DFT results

According to r2SCAN, Hf$_3$Pd$_4$Bi$_4$ (I$\bar{4}$2m) has an elastic constant (C11) of 143 GPa, an elastic constant (C12) of 84.2 GPa, an elastic constant (C13) of 82.5 GPa, an elastic constant (C33) of 143 GPa, an elastic constant (C44) of 43.2 GPa and an elastic constant (C66) of 50.5 GPa.
At the r2SCAN level, MgNi$_2$In (P6$_3$/mmc) shows a wavelength (dip in reflectance) of 520 nm and a reflectance (dip in reflectance) of 42 %.
At the PBEsol level, PtCoSi (F$\bar{4}$3m) shows a volume of 13 Å³/atom.
At the HSE06 level, a pair made of Zr-site Ca and O-site F (CaZr–FO) in monoclinic zirconium oxide (P2$_1$/c) (remark: the host may rearrange around Ca_Zr–F_O(+1); the host may rearrange around Ca_Zr(0)) shows a binding energy (positive if they attract) (Ca_Zr(0) + F_O(+1) → Ca_Zr–F_O(+1)) of 0.59 eV.
According to r²SCAN + SOC, electrons in ErBi$_2$O$_4$Br (P4/mmm) has a highest power factor over relaxation time (300 K) of 2.3 ×10¹⁰ W/(m K² s), a highest power factor over relaxation time (600 K) of 6.4 ×10¹⁰ W/(m K² s) and a highest power factor over relaxation time (900 K) of 11 ×10¹⁰ W/(m K² s).
According to r²SCAN+rVV10, NaBiTeS (R3m) has a volume of 28 Å³/atom.
According to PET-OMAD-S (machine-learned potential), CuAlSnSe$_4$ (I$\bar{4}$) (-1% biaxial strain in the (001) plane) has a lowest optical phonon at the zone centre (negative if imaginary) of 59.24 cm⁻¹.
According to r2SCAN, ZrNiZn$_5$ (P4/mmm) has an elastic constant (C11) of 193 GPa, an elastic constant (C12) of 33.9 GPa, an elastic constant (C13) of 94.0 GPa, an elastic constant (C33) of 157 GPa, an elastic constant (C44) of 75.2 GPa and an elastic constant (C66) of 42.7 GPa.
According to r2SCAN, Hf$_2$Ni$_2$Rh$_4$B (I4/mmm) has a nearest neighbours (Ni–B) of 1.96 Å, a nearest neighbours (Rh–B) of 2.05 Å and a nearest neighbours (Hf–Rh) of 2.76 Å.
At the r2SCAN level, Ca$_2$AgZn$_3$ (Cm) shows a nearest neighbours (Zn–Zn) of 2.59 Å, a nearest neighbours (Ag–Zn) of 2.67 Å, a nearest neighbours (Ca–Ag) of 3.12 Å and a nearest neighbours (Ca–Zn) of 3.12 Å.
At the PBEsol level, FePd2Cu (I4/mmm) shows a bulk modulus of 192 GPa.
At the r²SCAN+rVV10 level, TaB$_2$(0001) [P6/mmm] on top of ZnSnP$_2$(110) [I$\bar{4}$2d] (remark: this method failed a lab check: work of separation) shows a work of separation of 3.21 J/m².
At the HSE06 level, cesium lead tribromide (CsPbBr$_3$) (I4/mcm) (+1.6% biaxial strain in the (110) plane, other dimensions held) shows a calculated band gap of 2.6 eV.
According to PBEsol, with HSE06's band energies, ZB indium(III) phosphide has a momentum relaxation time of holes of 69 fs, a hole mobility from full matrix elements, along the best axis of 220 cm²/(V s), a size of the Seebeck coefficient with 10¹⁸ holes per cm³, by that model of 440 μV/K, a holes' density-of-states mass on HSE06's bands of 0.87 mₑ, a weighted electron mobility, the mobility times the density-of-states mass to the power 3/2 of 140 cm²/(V s) and a weighted hole mobility, the mobility times the density-of-states mass to the power 3/2 of 180 cm²/(V s).
According to r²SCAN shifted to the HSE06 gap, Eu2CuO4 (I4/mmm) has a refractive index at long wavelengths of 2.31, an electronic permittivity of 5.32, a refractive index at 589 nm of 2.45, a birefringence at long wavelengths of 0.353, a birefringence at 589 nm of 0.462 and an onset of direct absorption at 1 per μm of 3.06 eV.
At the r2SCAN level, La on Hf's site next to interstitial H in monoclinic HfO2 (P21/c) shows a metastable transition level above valence band (0/-1) of 4.72 eV and a metastable transition level above valence band (-1/-2) of 1.98 eV.
At the r²SCAN+rVV10 with HSE06 band edges level, the CaO$_2$(001) [I4/mmm]/ZnO(10$\bar{1}$0) [P6$_3$mc] heterointerface shows a valence offset (film less substrate) of 0.00476 eV and a conduction offset (film less substrate) of 2.59 eV.
At the r²SCAN+U level, trinickel tellurate (Ni$_3$TeO$_6$) (R3) (at 600 K) shows a cubic forces at classical thermal displacements percent of harmonic of 20, a four phonon percent of heat carrying phonons scattering of 7 and a tunnelling percent of conductivity of 6.
According to r2SCAN, the (001) face of LaRuIn$_4$ (Pmma) (14.8 Å film) has a density of states within about 0.2 eV of the Fermi level of 0.475 states/eV per atom.
At the r2SCAN level, Ca$_2$Pt$_3$Zn (R$\bar{3}$m) shows a states at the Fermi level per eV per atom of its element (Ca 3d) of 0.17, a states at the Fermi level per eV per atom of its element (Pt 5d) of 0.17 and a states at the Fermi level per eV per atom of its element (Zn 3d) of 0.011.
According to r2SCAN, Ba$_5$Si$_2$Te (I4/mcm) has a magnetic moment of 0.2 μB/atom.
According to r2SCAN, Ag$_6$SF$_5$ (C2/m) has a states at the Fermi level of 0.55 per eV per atom.
At the r2SCAN level, the (121) surface of Nb7Mo2 (Immm) shows a work function of 4.1 eV.
According to r²SCAN+U, NaMo$_2$O$_2$(PO$_4$)(P$_2$O$_7$) (P$\bar{1}$) has a mean Bader basin volume (Na) of 10.2 Å³, a mean Bader basin volume (Mo) of 9.8 Å³, a mean Bader basin volume (P) of 2.8 Å³ and a mean Bader basin volume (O) of 16.1 Å³.
At the r2SCAN level, Mg$_2$IrZn$_3$ (R$\bar{3}$m) shows an electrons per atom (filled shells, Ir 5d) of 8.6, a band centre from the Fermi level (filled shells, Ir 5d) of -2.70 eV, an electrons per atom (filled shells, Zn 3d) of 10 and a band centre from the Fermi level (filled shells, Zn 3d) of -7.68 eV.
According to SevenNet-l3i5 (machine-learned potential), KYIn2I6 (R3) has a bulk modulus of 5 GPa.
According to r2SCAN, NiCuSb$_2$ (P$\bar{3}$m1) has a mean phonon frequency (Ni) of 175 cm-1, a mean phonon frequency (Cu) of 128 cm-1 and a mean phonon frequency (Sb) of 119 cm-1.
According to r²SCAN+rVV10, SnS(100) [Pnma] on top of GaP(110) [F$\bar{4}$3m] has a work of separation of 0.418 J/m², a shortest distance across of 2.31 Å and an interface dipole of -0.817 eV.
At the r2SCAN level, VNiRuRh (Pmmm) shows a width of hyperbolic range of 0.00 eV and a mean interband ε2 from 800 to 2500 nm of 72.
According to r2SCAN, Tl$_3$U$_2$VS$_6$ (C2/m) has an energy above hull of 45 meV/atom, a cohesive energy of 4.54 eV/atom, a density of 7.24 g/cm³ and a formation energy with spin-orbit coupling of -1.197 eV/atom.
According to r²SCAN+U+rVV10, Fr$_4$MnSb$_2$Cl$_{12}$ (R$\bar{3}$m) has an energy above hull of 0.0 meV/atom, a density of 4.49 g/cm³ and a formation energy with spin-orbit coupling of -1.708 eV/atom.
According to r²SCAN+rVV10, ZrTeS$_4$ (P2/m) has an elastic constant (C11) of 134 GPa, an elastic constant (C12) of 28.0 GPa, an elastic constant (C13) of 11.1 GPa, an elastic constant (C22) of 125 GPa, an elastic constant (C23) of 10.3 GPa and an elastic constant (C33) of 30.7 GPa.